Calculated properties

We ran r²SCAN on Ta3Cr3N (Fd-3m) and found that its energy above the hull (EAH) is 40 meV/atom, its cohesive energy is 5.99 eV per atom, its total DOS at the Fermi energy is 0.60 per eV per atom, its bare Sommerfeld coefficient is 9.94 mJ/(mol K²), its density is 12.76 g/cm3 and its SOC-corrected formation energy is -0.408 eV per atom.

We ran r²SCAN+rVV10 on La4NTeSe2 (#63) and found that its energy above the hull (EAH) is 72 meV/atom, its cohesive energy is 5.65 eV per atom, its total DOS at the Fermi energy is 0.68 per eV per atom, its bare Sommerfeld coefficient is 12.80 mJ/(mol K²), its density is 6.24 g/cm3 and its SOC-corrected formation energy is -1.941 eV per atom.